DFT results

LuYO₃ (lutetium yttrium oxide) in P3m1 was studied in DFT-r2SCAN, where its total spin moment equals 0.00 μB per formula unit. delafossite copper(I) chromite was studied in r²SCAN0 (remark: in its own antiferromagnetic order), where its total spin moment equals 0.00 μB per formula unit. Within DFT-r2SCAN, YCu₂Sb₂ (yttrium copper antimonide) in Cmcm is found to have a total spin moment of 0.00 μB per formula unit. Sm2Sn2O7 in Fd-3m was studied in DFT-r2SCAN (remark: 4f moments left out), where its total spin moment equals 0.00 μB per formula unit.